Computed values

Crystal & Symmetry & Functional & Result \\
\hline
C17H12ClNO & P-1 & r2SCAN+rVV10 & unsigned quadrupole coupling constant (QCC) of N 2.13 MHz; frequency of the uppermost N NQR line 1.95 MHz; principal EFG component Vzz at the Cl site 34.3 ×10²¹ V/m²; (Vxx − Vyy)/Vzz at the Cl site 0.12; unsigned quadrupole coupling constant (QCC) of Cl 67.8 MHz; frequency of the uppermost Cl NQR line 34.0 MHz \\
Al1 Co2 Nb2 Sb1 & No. 122 & r2SCAN & unsigned quadrupole coupling constant (QCC) of Co 32.9 MHz; frequency of the uppermost Co NQR line 6.38 MHz; principal EFG component Vzz at the Al site -0.44 ×10²¹ V/m²; (Vxx − Vyy)/Vzz at the Al site 0.00; unsigned quadrupole coupling constant (QCC) of Al 1.54 MHz; frequency of the uppermost Al NQR line 0.463 MHz \\
CaLa3Bi2 & P-4m2 & r2SCAN+rVV10 & unsigned quadrupole coupling constant (QCC) of Bi 56.9 MHz; frequency of the uppermost Bi NQR line 9.02 MHz \\
Ge1 Hf1 Zn1 & No. 139 & r2SCAN & unsigned quadrupole coupling constant (QCC) of Zn 8.03 MHz; frequency of the uppermost Zn NQR line 2.37 MHz; principal EFG component Vzz at the Ge site 4.29 ×10²¹ V/m²; (Vxx − Vyy)/Vzz at the Ge site 0.00; unsigned quadrupole coupling constant (QCC) of Ge 20.3 MHz; frequency of the uppermost Ge NQR line 3.38 MHz \\
Ca3 P1 Sb1 & No. 161 & r2SCAN+rVV10 & unsigned quadrupole coupling constant (QCC) of Sb 63.7 MHz; frequency of the uppermost Sb NQR line 19.1 MHz; principal EFG component Vzz at the P site -0.25 ×10²¹ V/m²; (Vxx − Vyy)/Vzz at the P site 0.00 \\
Bi2 O4 Pt1 & No. 130 & r2SCAN & unsigned quadrupole coupling constant (QCC) of O 4.36 MHz; frequency of the uppermost O NQR line 1.26 MHz \\
Al5 Co1 V1 & No. 123 & r2SCAN & unsigned quadrupole coupling constant (QCC) of Co 27.5 MHz; frequency of the uppermost Co NQR line 5.88 MHz \\
LiAc3Mn2O9 & P-3m1 & r2SCAN+U & unsigned quadrupole coupling constant (QCC) of Mn 2.78 MHz; frequency of the uppermost Mn NQR line 0.833 MHz \\